compound; symmetry; theory; mean E_vac for a set of vacancies [eV]
orthorhombic Ba2Cd3Bi4; Cmce, orthorhombic; r²SCAN+rVV10; 0.92